DFT results

crystal, symmetry, theory, log moment slope with log volume, hydrostatic bulk modulus [GPa]
cubic Fe2Bi2O7, #227, r2SCAN+U, 0.31, 172
tetragonal Al2Ir2Mn3Ti, #115, r2SCAN, 0.93, 154